Calculated properties

Task: estimate the r2SCAN+U result for the (110) surface of Ba2NbWO6 (Fm-3m) (ending in half a plane of O over Ba2NbWO2).
Answer: calculated gap at face 0.64 eV

Task: estimate the r2SCAN+rVV10 result for B13C2(01-12) [R-3m]/CoGa(110) [Pm-3m].
Answer: work of separation 3.07 J/m², shortest distance across 1.98 Å and contact potential 0.41 eV

Task: estimate the r2SCAN meta-GGA result for the Mn-Ru-Zn compound MnRuZn2 (I4/mmm, tetragonal).
Answer: interband ε2 (3 eV) 15 and interband ε2 (5 eV) 6.5

Q: What does r2SCAN meta-GGA give for dilute-limit Al incorporation in calcium gallium nitride CaGaN (P4/nmm, tetragonal) (remark: it replaces Ga; with a chemical potential of -0.5 eV for the replaced atom)?
A: The heat of solution from its element is -0.76 eV.

Q: What does r2SCAN and PBEsol+U give for the gold chromium tin sulfide AuCrSnS3 (Cmcm, orthorhombic)?
A: The electronic permittivity is 17.8, the ionic permittivity is 8.34, the refractive index is 4.22, the birefringence is 0.113, the reflectance below the gap is 0.381 and the electronic polarisability is 25.2 Å³ per formula unit.

Q: What does r2SCANh give for K2Hg2Sb2Te5Se (Pmn21, orthorhombic)?
A: The calculated least direct gap is 1.58 eV, the density is 5.32 g/cm³ and the energy above competing phases is 8 meV/atom.

Q: What does r2SCAN meta-GGA give for the neodymium tantalum oxide NdTa7O19 (P-6c2, hexagonal) (temperature: 300 K)?
A: The median speed (heat carriers along the best direction) is 2.9 km/s.

Q: What does r2SCAN+rVV10 with HSE06 band edges give for Sn on the In site (Sn_In) in silver indium gallium selenide Ag2InGaSe4 (I-4, tetragonal)?
A: The transition level above valence band (+1/0) is 1.17 eV and the transition level below conduction band (+1/0) is 0.02 eV.

Q: What does r2SCAN+U give for gamma-Fe2SiO4 (Fd-3m, cubic)?
A: The magnetic moment is 0.00 μB per atom.

Q: What does r2SCAN meta-GGA give for the Sr-Ca-Ga compound SrCaGa (Pnma, orthorhombic)?
A: The states at the Fermi level is 0.67 per eV per atom.

Task: estimate the optPBE-vdW result for Cl on the O site (Cl_O) in yttrium oxide Y4O (Pm-3m, cubic) (1 in every 8 substituted) (remark: doubtful: it includes the strain energy of another functional's geometry).
Answer: substitution energy 2.94 eV

Task: estimate the r2SCAN meta-GGA result for interstitial Na in Mg2InSbN4 (Pmn21) (remark: may include the filling of a band).
Answer: binding energy of one added Na atom -2.03 eV and voltage for one added Na atom -2.03 V

Task: estimate the HSE06 hybrid DFT result for the hafnium cobalt nickel silicide Hf2CoNiSi4 (Pm, monoclinic).
Answer: formation energy -0.58 eV per atom

Task: estimate the r2SCAN meta-GGA result for the strontium molybdenum oxide SrMoO4 (P21/c, monoclinic).
Answer: rms displacement along one axis at 0 K (Sr) 0.044 Å, rms displacement along one axis at 0 K (Mo) 0.038 Å and rms displacement along one axis at 0 K (O) 0.068 Å

Task: estimate the r2SCAN+rVV10 result for InSbSe (Cm, monoclinic) (temperature: 300 K).
Answer: median free path (heat carriers) 44 nm, median speed (heat carriers) 1.5 km/s and median lifetime (heat carriers) 26 ps

Task: estimate the r2SCAN+rVV10 result for the calcium magnesium chloride CaMgCl4 (P2/m, monoclinic).
Answer: electron mass within layers 0.53 m_e, electron density of states mass 0.62 m_e, effective density of conduction states at 300 K 1.2e+19 per cm³, distance to the next conduction band 0.50 eV, hole mass 1.6 m_e and hole mass within layers 4.4 m_e